Calculated properties

r²SCAN predicts that SrCu3Zr4O12 [Im-3] has a distance to the next valence band of its spin of 0.00 eV.

r²SCAN predicts that ScV2Al20 [Fd-3m] has a nearest neighbours (V–Al) of 2.54 Å, a nearest neighbours (Al–Al) of 2.66 Å and a nearest neighbours (Sc–Al) of 3.10 Å.

r²SCAN+rVV10 predicts that Sn2SeS3 [Cm, #8] has an electron mass (at 13° from c) of 0.36 m_e, an electron mass (along b) of 0.40 m_e and an electron mass (at 13° from the normal to the bc plane) of 1.2 m_e.

r²SCAN+SOC gives Hg2GeSiAs4 [I-4] (remark: The undoped crystal's own electrons and holes change the coefficient by 10 μV/K or more up to 10¹⁹ per cm³ at 300 K, up to 10¹⁹ at 600 K and up to 10²⁰ at 900 K, and the second set's often at heavier doping and lower temperature too. Those values, of which some even have their sign reversed, hang on the gap, and on giving electrons and holes the same relaxation time. r2SCAN usually makes a gap too narrow) a undoped Seebeck coefficient (300 K) of -52 μV/K, a undoped Seebeck coefficient (600 K) of -41 μV/K and a undoped Seebeck coefficient (900 K) of -47 μV/K.

optPBE-vdW predicts that Ca2In3GaTe8 [Pm] has a calculated band gap of 0.61 eV.

r²SCAN gives AcThPt2 [R-3m, #166] an interband ε2 (3 eV) of 5.0 and an interband ε2 (5 eV) of 6.3.

r²SCAN+rVV10 predicts that LiBaAs [P-6m2] (at 600 K) has a frequency below which heat is carried in 100 nm grains (50%) of 64 cm-1 and a frequency below which heat is carried in 100 nm grains (90%) of 111 cm-1.

HSE gives ZrRuIrSi2 [I-4m2, #119] (using the ZrRuCoSi2 cell parameters) a density of states within about 0.2 eV of the Fermi level of 0.291 states/eV per atom.

r²SCAN+U+rVV10 gives KMoH2Cl8 [P-1, #2] an electron mass within layers of 2.9 m_e, an electron density of states mass of 2.8 m_e, an effective density of conduction states at 300 K of 1.2e+20 per cm³, a distance to the next conduction band of its spin of 0.10 eV, a distance to the conduction bottom of the other spin of 0.77 eV and a hole mass of 6.1 m_e.

DD-RSH-CAM predicts that MgZnO2 [P-6m2] (+1% biaxial strain in the (10-10) plane) has a calculated band gap of 4.56 eV. Experiment gives Mg0.5Zn0.5O (alloy) a band gap of 4.5 eV (film).

r²SCAN gives MgInGa4 [Immm] a plasma frequency of 7.15 eV, a rms Fermi velocity of 10.8 ×10⁵ m/s, a resistivity times mean free path of 10.9 ×10⁻¹⁶ Ω m², a lowest plasma frequency of 5.72 eV, a highest plasma frequency of 8.82 eV and a resistivity times mean free path along best axis of 7.99 ×10⁻¹⁶ Ω m².

r²SCAN with HSE06 band edges predicts that F incorporated on the Se sublattice in pyrite-type iron diselenide (at the allowed chemical potentials that minimize its formation energy) has a formation energy with Fermi level at valence band top (charge +1) of 1.21 eV, a formation energy with Fermi level at valence band top (charge 0) of 2.44 eV and a formation energy with Fermi level at valence band top (charge -1) of 4.23 eV.